1. Ba1 Sb1 [P-62m], mobile holes (h⁺): r²SCAN + spin-orbit coupling (remark: The undoped crystal's own electrons and holes change the coefficient by 10 μV/K or more up to 10¹⁹ per cm³ at 600 K and up to 10²⁰ at 900 K, and the second set's often at heavier doping and lower temperature too. Those values, of which some even have their sign reversed, hang on the gap, and on giving electrons and holes the same relaxation time. r2SCAN usually makes a gap too narrow. HSE06 gives these bands a gap of 0.50 eV) Seebeck coefficient at 300 K (doping 1e+18 per cm³) 422 μV/K, Seebeck coefficient at 300 K (doping 1e+19 per cm³) 239 μV/K, Seebeck coefficient at 300 K (doping 1e+20 per cm³) 87 μV/K
2. Mg1 Pt2 V1 [P4/mmm]: r2SCAN field gradient Vzz (Mg) -0.23 ×10²¹ V/m², field gradient's asymmetry (Mg) 0.52, quadrupole coupling size (Mg) 1.13 MHz, highest NQR line (Mg) 0.323 MHz, field gradient Vzz (V) 3.52 ×10²¹ V/m²
3. RbCO2N4 [C2/c], (11-2) surface: r²SCAN+rVV10 surface energy 0.25 J/m²
4. pyrochlore Lu2Ru2O7: r2SCAN electrons per atom (filled shells, O 2p) 4.9, band centre from the valence band top (filled shells, O 2p) -4.40 eV
5. AlN/In0.125Al0.1875Ga0.6875N on GaN(0001): HSE06 + spin-orbit coupling electron barrier from the first layer into the second -1.518 eV, theoretical first layer's gap 5.080 eV, theoretical second layer's gap 2.942 eV
6. Zn4In [Cmcm]: r2SCAN mean Bader basin volume (Zn) 15.7 Å³, mean Bader basin volume (In) 21.4 Å³
7. Al3 O7 Pr1 Sr1 [Cmm2], (110)-oriented surface: r2SCAN surface energy 1.99 J/m²
8. Co6 Sn23 Y7 [P-3m1]: r2SCAN bulk modulus 83 GPa
9. Ag1 Bi1 F6 Rb2 [P21/c]: HSE06 theoretical band gap 4.42 eV
10. Au1 La1 S1 Se2 Sr1 [Cmcm]: r²SCAN+rVV10 volume 25.6 Å³ per atom
11. Ba1 Ni1 Sn2 [R-3m]: r2SCAN shear modulus 31.0 GPa, Young's modulus 78.6 GPa, Poisson ratio 0.27, density 6.63 g/cm³, hydrostatic bulk modulus 55.4 GPa, universal anisotropy index 1.4
12. Tl4VSe4 [I-42m]: r²SCAN+rVV10 states at Fermi level with spin-orbit coupling 0.25 per eV per atom